{"compound": "Mn4SiB", "space_group": "P3m1", "method": "r2SCAN meta-GGA", "unit cell volume [Å³]": 69.30, "number of formula units Z": 1, "volume per atom [Å³]": 11.55}
{"compound": "CH2ClF", "space_group": "P21", "method": "rev-vdW-DF2", "cell volume [Å³]": 133.6, "number of atoms in the cell": 10}
{"compound": "HfTi3O8", "space_group": "Immm", "method": "DFT (PBE)", "unit cell volume [Å³]": 538.1, "number of formula units Z": 4}
{"compound": "Na2OsO4", "space_group": "P-62m", "method": "DFT (PBE)", "unit-cell volume [Å³]": 260.4, "number of atoms in the cell": 21}
{"compound": "YRu2GeP", "space_group": "I4mm", "method": "MACE-MPA-0 (machine-learned potential)", "unit cell volume (Z = 2) [Å³]": 168.1, "volume per atom [Å³]": 16.81}
{"compound": "CuInCrS4", "space_group": "Imma", "method": "r2SCAN meta-GGA", "cell volume (Z = 4) [Å³]": 531.4}
{"compound": "TaW3Te8", "space_group": "P-6m2", "method": "rev-vdW-DF2", "volume of the unit cell (12 atoms) [Å³]": 309.9}
{"compound": "Mn2O3", "space_group": "C2/c", "method": "r²SCAN+U+rVV10", "volume of the conventional unit cell (40 atoms) [Å³]": 414.0}
{"compound": "Al2CO", "space_group": "Pna21", "method": "r2SCAN meta-GGA", "unit cell volume (16 atoms) [Å³]": 177.9, "volume per atom [Å³]": 11.12}
{"compound": "TaB", "space_group": "Cmcm", "method": "MS0", "cell volume V [Å³]": 88.64, "number of formula units Z": 4}
{"compound": "ZrGe2SiO8", "space_group": "Imm2", "method": "DFT-LDA", "conventional cell volume [Å³]": 460.4, "number of atoms in the cell": 48}
{"compound": "In2AlGaAs4", "space_group": "Pm", "method": "PBEsol+D3", "volume of the unit cell [Å³]": 202.8, "number of atoms in the cell": 8}
{"compound": "PbGe2Si3N8", "space_group": "Pm", "method": "MACE-MPA-0 (machine-learned potential)", "unit cell volume [Å³]": 171.5, "number of atoms in the cell": 14}
{"compound": "Co3Ge", "space_group": "Fm-3m", "method": "r2SCAN meta-GGA", "unit-cell volume [Å³]": 180.6, "number of formula units Z": 4}
{"compound": "CoBiS", "space_group": "Pmn21", "method": "r2SCAN meta-GGA", "unit cell volume [Å³]": 109.4, "number of atoms in the cell": 6}
{"compound": "CdZnS2", "space_group": "P3m1", "method": "DFT-LDA", "unit cell volume [Å³]": 85.65, "number of formula units Z": 1}
{"compound": "Cu3Se2", "space_group": "P-421m", "method": "MACE-MPA-0 (machine-learned potential)", "unit cell volume [Å³]": 180.5, "number of atoms in the cell": 10}
{"compound": "HfIrCoZn", "space_group": "F-43m", "method": "PET-OMat-S (machine-learned potential)", "volume of the unit cell [Å³]": 236.3, "number of atoms in the cell": 16, "volume per atom [Å³]": 14.77}
{"compound": "Na4C4As", "space_group": "R-3m", "method": "r2SCAN meta-GGA", "unit cell volume (hexagonal axes, 54 atoms) [Å³]": 1030}
{"compound": "PNbS4", "space_group": "I-4", "method": "MACE-MPA-0 (machine-learned potential)", "cell volume V [Å³]": 320.0, "number of formula units Z": 2}
{"compound": "Te2V2O9", "space_group": "Fdd2", "method": "DFT (PBE)", "conventional cell volume (Z = 8) [Å³]": 1464}
{"compound": "TaCo2", "space_group": "I4/mmm", "method": "PET-OMat-S (machine-learned potential)", "unit cell volume (Z = 2) [Å³]": 79.12, "volume per atom [Å³]": 13.19}
{"compound": "Fe2Ni9Ga", "space_group": "P4/mmm", "method": "r2SCAN meta-GGA", "conventional cell volume [Å³]": 131.2, "number of formula units Z": 1}
{"compound": "EuCa2Pb4", "space_group": "Immm", "method": "MACE-MPA-0 (machine-learned potential)", "cell volume [Å³]": 470.3, "number of formula units Z": 2, "volume per atom [Å³]": 33.59}
{"compound": "ZrO2", "space_group": "C2/m", "method": "DFT (PBEsol)", "unit cell volume (Z = 8) [Å³]": 352.3}
{"compound": "Hf4Mo", "space_group": "R-3m", "method": "PET-OMat-S (machine-learned potential)", "volume of the unit cell (hexagonal axes, Z = 3) [Å³]": 310.8}
{"compound": "UIrSi2", "space_group": "Immm", "method": "DFT (PBEsol)", "conventional cell volume [Å³]": 547.0, "number of formula units Z": 8, "volume per atom [Å³]": 17.10}
{"compound": "Sn4S2SeTe", "space_group": "Pm", "method": "rev-vdW-DF2", "unit cell volume [Å³]": 222.0, "number of formula units Z": 1, "volume per atom [Å³]": 27.76}
{"compound": "Ti5Mo4Al", "space_group": "P4/mmm", "method": "DFT (PBEsol)", "volume of the unit cell (10 atoms) [Å³]": 154.7, "volume per atom [Å³]": 15.47}
{"compound": "antifluorite K2Se", "space_group": "Fm-3m", "method": "PBE+D3(BJ)", "unit cell volume [Å³]": 446.9, "number of atoms in the cell": 12}
{"compound": "CdZnSSe", "space_group": "P3m1", "method": "PET-OMAD-S (machine-learned potential)", "cell volume [Å³]": 93.85, "number of formula units Z": 1}
{"compound": "filled skutterudite LaFe4Sb12", "method": "HSE06+D3", "volume of the unit cell [Å³]": 736.8, "number of formula units Z": 2}